compound; symmetry; functional; smallest vertical gap to the next band up among states near the conduction band edge [eV]; smallest energy separation to the next band among states near the valence band maximum [eV]
Na2PdCl5; P-1; r²SCAN+rVV10; 0.15; 0.07